First-principles data

Within r2SCAN+rVV10, neutral Al<sub>Mg</sub> in Al1 Mg1 Zr2 in #123 (supercell of 36 atoms) is found to have a density of states N(E) averaged over approximately E<sub>F</sub> ± 0.4 eV of 0.704 states/eV per atom. Within PBEsol, VAu4 in C2/m (+1.2% shear strain between [010] and [100]) is found to have a density of states N(E) averaged over approximately E<sub>F</sub> ± 0.4 eV of 0.764 states/eV per atom, an E<sub>strain</sub> of 0.533 meV atom⁻¹ and a shear component of the stress tensor of 0.866 GPa. Nb1 Pt1 S8 Sn2 in #10 was studied in rVV10, where its density of states N(E) averaged over approximately E<sub>F</sub> ± 0.4 eV equals 0.313 states/eV per atom, its shear modulus (VRH average) equals 20.45 GPa, its E<sub>VRH</sub> equals 52.26 GPa and its Poisson's ratio (Hill) equals 0.278. Within PBEsol, Al4 Au3 Ga1 La2 in #115 is found to have a density of states N(E) averaged over approximately E<sub>F</sub> ± 0.4 eV of 0.455 states/eV per atom. Within HSE06, Hf<sub>Y</sub> in Al1 Ge1 Y1 in #139 (on 1 of 10 sublattice sites) is found to have a density of states N(E) averaged over approximately E<sub>F</sub> ± 0.4 eV of 0.347 states/eV per atom. Within r2SCAN, In3 O2 Pb7 in #65 is found to have a density of states N(E) averaged over approximately E<sub>F</sub> ± 0.4 eV of 0.393 states/eV per atom. Within r2SCAN-L, Co1 Nb3 in #223 is found to have a density of states N(E) averaged over approximately E<sub>F</sub> ± 0.4 eV of 1.018 states/eV per atom. Within r2SCAN+D3(BJ)-ATM, P<sub>N</sub> (site 3 of 3) in C3 N3 Nb1 Ti5 in #156 (on 1 of 12 sublattice sites) is found to have a density of states N(E) averaged over approximately E<sub>F</sub> ± 0.4 eV of 0.331 states/eV per atom. Within MGGAC, La2Y2Sb3Bi in I4/mmm (remark: doubtful: the average over energy may be far from the value at the Fermi level itself, and can even change the other way) is found to have a density of states N(E) averaged over approximately E<sub>F</sub> ± 0.4 eV of 0.095 states/eV per atom. ordered Ta<sub>0.5</sub>Nb<sub>0.5</sub>B<sub>2</sub> in #51 (superlattice with 2/2 periodicity) was studied in PBEsol, where its density of states N(E) averaged over approximately E<sub>F</sub> ± 0.4 eV equals 0.315 states/eV per atom, its shear modulus (VRH average) equals 219.1 GPa, its E<sub>VRH</sub> equals 532.4 GPa, its Poisson's ratio (Hill) equals 0.215, its aggregate compressional wave velocity V<sub>P</sub> equals 7.892 km/s and its polycrystalline transverse sound velocity equals 4.756 km/s. Ga1 In3 Mg2 Pd6 in #65 was studied in PBEsol, where its density of states N(E) averaged over approximately E<sub>F</sub> ± 0.4 eV equals 0.384 states/eV per atom. Within MS-PBEl, Br<sub>O</sub> in B1 CdO (on 1 of 16 sublattice sites) is found to have a density of states N(E) averaged over approximately E<sub>F</sub> ± 0.4 eV of 0.038 states/eV per atom. Within LDA, Cu3Ni3Sn2 in Fmmm is found to have a density of states N(E) averaged over approximately E<sub>F</sub> ± 0.4 eV of 0.508 states/eV per atom. Ta<sub>Zr</sub> (site 1 of 2) in C5 Ti2 W1 Zr2 in #160 (on 1 of 8 sublattice sites) was studied in r2SCAN, where its density of states N(E) averaged over approximately E<sub>F</sub> ± 0.4 eV equals 0.249 states/eV per atom. Within PBEsol, Se substituting for S in Sc2SbS in R-3m (1 in 7) is found to have a density of states N(E) averaged over approximately E<sub>F</sub> ± 0.4 eV of 0.455 states/eV per atom. Sn<sub>Bi</sub> in Bi1 Nb5 in #12 (on 1 of 4 sublattice sites) was studied in PBEsol, where its density of states N(E) averaged over approximately E<sub>F</sub> ± 0.4 eV equals 0.842 states/eV per atom. Sn3InO in Pm-3m was studied in r2SCAN, where its density of states N(E) averaged over approximately E<sub>F</sub> ± 0.4 eV equals 0.351 states/eV per atom and its ω<sub>max</sub>(Γ) of the simulation cell equals 246.5 cm-1. Within BLYP, Mo1 Ni2 Ti3 in #123 is found to have a density of states N(E) averaged over approximately E<sub>F</sub> ± 0.4 eV of 1.111 states/eV per atom. CoPdSi2 in P21/m (1 + 1 superlattice) was studied in AM05, where its density of states N(E) averaged over approximately E<sub>F</sub> ± 0.4 eV equals 0.320 states/eV per atom. Within LDA, Ba3CaFe2Se9 in P3m1 (remark: not the ground state) is found to have a density of states N(E) averaged over approximately E<sub>F</sub> ± 0.4 eV of 0.772 states/eV per atom and a largest single-site spin moment (m<sub>max</sub>) of 2.493 Bohr magnetons. A neutral Ag-on-Mg antisite in SrMgAgZn in R3m (32-atom cell) was studied in PBEsol, where its density of states N(E) averaged over approximately E<sub>F</sub> ± 0.4 eV equals 0.540 states/eV per atom. Ru2 Si3 Zr1 in #139 was studied in optPBE-vdW, where its density of states N(E) averaged over approximately E<sub>F</sub> ± 0.4 eV equals 0.707 states/eV per atom. Within r2SCAN+SOC, neutral Zr<sub>In</sub> in C1 In1 Zr2 in #166 (supercell of 52 atoms) is found to have a density of states N(E) averaged over approximately E<sub>F</sub> ± 0.4 eV of 0.406 states/eV per atom. Within PBEsol, Ca1 O3 Ta1 in #140 (same cell size and shape as SrTaO<sub>3</sub>) is found to have a density of states N(E) averaged over approximately E<sub>F</sub> ± 0.4 eV of 0.299 states/eV per atom.